Rb2SiH6 (space group Fm-3m) was studied in PET-OMAD-S (machine-learned potential) (remark: doubtful), where its mean linear thermal expansion coefficient at 300 K equals 44.23 10⁻⁶/K, its mean Grüneisen parameter at 300 K equals 1.626, its heat capacity at constant pressure at 300 K equals 114.93 J/(mol K) and its entropy at 298.15 K equals 148.86 J/(mol K).
Within PBEsol+DMFT, hexagonal Mo-Ir-Co compound Mo2Ir3Co3 (space group P-6m2) is found to have an electronic heat capacity coefficient γ of 29.376 mJ/(mol K²).
Within PBEsol+DMFT, tetragonal LaMnSiN (space group P4/nmm) (-2.4% [001] uniaxial strain) is found to have an electronic heat capacity coefficient γ of 30.720 mJ/(mol K²).
Ti2TaC (space group P63/mmc) was studied in PBEsol+DMFT, where its electronic heat capacity coefficient γ equals 9.932 mJ/(mol K²).
Within DFT (r2SCAN), orthorhombic LaY2P3 (lanthanum yttrium phosphide) (space group Immm) is found to have an energy above hull of 27 meV/atom, a cohesive energy of 5.55 eV/atom, a states at Fermi level of 0.06 per eV per atom, an unenhanced Sommerfeld coefficient of 0.78 mJ/(mol K²) and a density of 4.60 g/cm³.
Tl2MnUTe4 (space group P2/m) was studied in r²SCAN+rVV10, where its energy above hull equals 27 meV/atom, its cohesive energy equals 3.66 eV/atom, its states at Fermi level equals 0.23 per eV per atom, its unenhanced Sommerfeld coefficient equals 4.40 mJ/(mol K²), its density equals 7.75 g/cm³ and its formation energy with spin-orbit coupling equals -0.608 eV/atom.
Within DFT (r2SCAN), Ba2Pd2Ag (space group Immm) is found to have an energy above hull of 14 meV/atom, a cohesive energy of 3.53 eV/atom, a states at Fermi level of 0.38 per eV per atom, an unenhanced Sommerfeld coefficient of 4.50 mJ/(mol K²) and a density of 7.36 g/cm³.
Within r²SCAN+rVV10, orthorhombic LaIBr (space group Cmcm) is found to have an energy above hull of 23 meV/atom, a cohesive energy of 4.23 eV/atom, a states at Fermi level of 0.34 per eV per atom, an unenhanced Sommerfeld coefficient of 2.37 mJ/(mol K²), a density of 5.72 g/cm³ and a formation energy with spin-orbit coupling of -1.834 eV/atom.
SrGa2Te2Se2 (space group Cccm) was studied in r²SCAN+rVV10, where its vibrational entropy (50 K) equals 47.6 J/(mol K), its vibrational entropy (100 K) equals 119.0 J/(mol K), its vibrational entropy (200 K) equals 220.5 J/(mol K), its vibrational entropy (298 K) equals 286.3 J/(mol K), its vibrational entropy (600 K) equals 405.3 J/(mol K) and its vibrational entropy (1000 K) equals 494.2 J/(mol K).
monoclinic Rb4Fe2O5 (rubidium iron oxide) (space group C2/c) was studied in harmonic phonons in HSE06 (as a correction to r²SCAN's, with PBEsol+U's Born charges), where its vibrational entropy at 298 K by HSE06 equals 360 J/(mol K), its harmonic heat capacity at 298 K by HSE06 equals 236 J/(mol K), its ratio of the lowest phonon gap's upper edge to its lower (1 if there is no gap) by HSE06 equals 1.08, its highest phonon at Γ without the LO shift by HSE06 equals 760 cm⁻¹, its most imaginary phonon (negative, or 0 if there is none) by HSE06 equals 0 cm⁻¹ and its lowest optical phonon at Γ (negative if imaginary) by HSE06 equals 27 cm⁻¹.
orthorhombic Ti2CrIr2CuGa2 (space group Fmm2) was studied in PBEsol+DMFT, where its electronic heat capacity coefficient γ equals 34.696 mJ/(mol K²).
V2RuPd6 (space group C2/m) was studied in DFT (r2SCAN), where its energy above hull equals 61 meV/atom, its cohesive energy equals 4.66 eV/atom, its states at Fermi level equals 0.90 per eV per atom, its unenhanced Sommerfeld coefficient equals 19.17 mJ/(mol K²) and its density equals 10.72 g/cm³.
Within DFT (r2SCAN), the compound Pd2In3 is found to have a volume change on forming from the elements of -8.15 %, a heat of formation of -270.5 kJ/mol and an energy above competing phases of -20.5 kJ/mol.
Within r²SCAN+U, rhombohedral MnIn2PaO6 (manganese indium protactinium oxide) (space group R3) is found to have an energy above hull of 192 meV/atom, a states at Fermi level of 0.37 per eV per atom, an unenhanced Sommerfeld coefficient of 8.7 mJ/(mol K²), a density of 7.53 g/cm³ and a formation energy with spin-orbit coupling of -2.423 eV/atom.
alpha-LaS2 (space group P21/c) was studied in DFT (r2SCAN), where its isochoric heat capacity (50 K) equals 19.2 J/(mol K), its isochoric heat capacity (100 K) equals 43.8 J/(mol K), its isochoric heat capacity (200 K) equals 63.6 J/(mol K), its isochoric heat capacity (298 K) equals 69.3 J/(mol K), its isochoric heat capacity (600 K) equals 73.2 J/(mol K) and its isochoric heat capacity (1000 K) equals 74.4 J/(mol K).
tetragonal Hf-Mo-Co-Al compound Hf2MoCo6Al3 (space group P4/mmm) (using the Ti2MoCo6Al3 cell parameters) was studied in PBEsol+DMFT, where its electronic heat capacity coefficient γ equals 36.86 mJ/(mol K²).
Within r²SCAN+rVV10, tetragonal Ba3SiS5 (space group I4/mcm) is found to have a vibrational entropy (50 K) of 44.1 J/(mol K), a vibrational entropy (100 K) of 120.6 J/(mol K), a vibrational entropy (200 K) of 234.9 J/(mol K), a vibrational entropy (298 K) of 313.2 J/(mol K), a vibrational entropy (600 K) of 462.6 J/(mol K) and a vibrational entropy (1000 K) of 575.1 J/(mol K).
Within r²SCAN+rVV10, amorphous Ta71Y29 oxide (remark: a learned potential made the glass) is found to have a vibrational entropy at 300 K of 2.49 k_B per atom and a zero-point energy of 69.3 meV/atom.
Within r²SCAN+U, rhombohedral MnFe2Sb2(PO4)6 (space group R-3) is found to have a vibrational entropy (50 K) of 42 J/(mol K), a vibrational entropy (100 K) of 144 J/(mol K), a vibrational entropy (200 K) of 371 J/(mol K), a vibrational entropy (298 K) of 570 J/(mol K), a vibrational entropy (600 K) of 1036 J/(mol K) and a vibrational entropy (1000 K) of 1438 J/(mol K).
NiAu7 (space group Fm-3m) was studied in DFT (r2SCAN), where its energy above hull equals 73 meV/atom, its cohesive energy equals 3.50 eV/atom, its states at Fermi level equals 0.34 per eV per atom, its unenhanced Sommerfeld coefficient equals 6.40 mJ/(mol K²), its density equals 17.84 g/cm³ and its formation energy with spin-orbit coupling equals 0.063 eV/atom.
Within PET-OMAD-S (machine-learned potential), orthorhombic ZrRuSi (zirconium ruthenium silicide) (space group Pnma) is found to have a lowest optical phonon at the zone centre (negative if imaginary) of 112.8 cm⁻¹, a mean linear thermal expansion coefficient at 300 K of 6.337 10⁻⁶/K, a mean Grüneisen parameter at 300 K of 1.410, a heat capacity at constant pressure at 300 K of 67.98 J/(mol K) and an entropy at 298.15 K of 83.37 J/(mol K).
Within PET-OMAD-S (machine-learned potential), L12 TiIr3 (space group Pm-3m) is found to have a lowest optical phonon at the zone centre (negative if imaginary) of 130.9 cm⁻¹, a mean linear thermal expansion coefficient at 300 K of 7.787 10⁻⁶/K, a mean Grüneisen parameter at 300 K of 2.473, a heat capacity at constant pressure at 300 K of 96.12 J/(mol K) and an entropy at 298.15 K of 131.84 J/(mol K).
Within PET-MAD, harmonic, at constant volume, on a structure that the potential relaxed and DFT didn't, trigonal MgBeTe2 (magnesium beryllium telluride) (space group P3) is found to have a harmonic heat capacity at 298 K by a learned potential of 88.8 J/(mol K).
Within r²SCAN+rVV10, rhombohedral Rb4LiCe3Te8 (rubidium lithium cerium telluride) (space group R-3m) is found to have an energy above hull of 75 meV/atom, a cohesive energy of 3.80 eV/atom, a states at Fermi level of 0.70 per eV per atom, an unenhanced Sommerfeld coefficient of 26.4 mJ/(mol K²), a density of 4.90 g/cm³ and a formation energy with spin-orbit coupling of -1.421 eV/atom.
Within PET-MAD, harmonic, at constant volume, on a structure that the potential relaxed and DFT didn't, monoclinic LaSc2N3 (lanthanum scandium nitride) (space group P21/m) is found to have a harmonic heat capacity at 298 K by a learned potential of 118.8 J/(mol K).
SnSiO4 (space group P2/c) was studied in DFT (r2SCAN), where its lowest optical phonon at the zone centre (negative if imaginary) equals 162.9 cm⁻¹, its mean linear thermal expansion coefficient at 300 K equals 4.066 10⁻⁶/K, its mean Grüneisen parameter at 300 K equals 1.112, its heat capacity at constant pressure at 300 K equals 97.74 J/(mol K) and its entropy at 298.15 K equals 74.64 J/(mol K).
Within DFT (r2SCAN), cubic Sc-Ni-In compound ScNi2In (space group Fm-3m) is found to have an energy above hull of 7 meV/atom, a cohesive energy of 4.39 eV/atom, a states at Fermi level of 0.58 per eV per atom, an unenhanced Sommerfeld coefficient of 5.52 mJ/(mol K²) and a density of 7.65 g/cm³.
orthorhombic LaCuO3 (lanthanum copper oxide) (space group Pnma) was studied in r²SCAN+U, harmonic, where its ratio of the lowest phonon gap's upper edge to its lower (1 if there is no gap) by r2SCAN+U equals 1, its zero-point energy by r2SCAN+U equals 57.8 meV per atom and its vibrational entropy at 298 K by r2SCAN+U equals 109.0 J/(mol K).
amorphous SiN1.174 (density 2.994 g/cm³) was studied in r²SCAN+rVV10 (remark: a learned potential made the glass), where its vibrational entropy at 300 K equals 1.24 k_B per atom and its zero-point energy equals 107 meV/atom.
Within DFT (r2SCAN), monoclinic Ca2Pd3Si2 (calcium palladium silicide) (space group C2/m) is found to have an energy above hull of 66 meV/atom, a cohesive energy of 4.46 eV/atom, a states at Fermi level of 0.26 per eV per atom, an unenhanced Sommerfeld coefficient of 4.34 mJ/(mol K²) and a density of 5.67 g/cm³.
orthorhombic Mn-Pt-In compound Mn2Pt5In (space group Pbam) was studied in DFT (r2SCAN), where its energy above hull equals 15 meV/atom, its cohesive energy equals 5.26 eV/atom, its states at Fermi level equals 0.29 per eV per atom, its unenhanced Sommerfeld coefficient equals 5.44 mJ/(mol K²), its density equals 15.96 g/cm³ and its formation energy with spin-orbit coupling equals -0.570 eV/atom.
Within DFT (r2SCAN), monoclinic Sr-Ag-Au compound Sr6Ag2Au (space group P21/c) is found to have an energy above hull of 25 meV/atom, a cohesive energy of 2.52 eV/atom, a states at Fermi level of 0.73 per eV per atom, an unenhanced Sommerfeld coefficient of 15.57 mJ/(mol K²), a density of 4.33 g/cm³ and a formation energy with spin-orbit coupling of -0.306 eV/atom.